Fe2LaSi in P63/mmc was studied in PET-OMat-S (machine-learned potential), where its conventional cell volume equals 148.5 Å³, its number of formula units Z equals 2 and its volume per atom equals 18.57 Å³.